DFT results

Within r²SCAN, Rb2C2 [Pnma] is found to have a minimum C–C interatomic distance of 1.26 Å and a distance between the nearest rubidium and carbon atoms of 3.11 Å.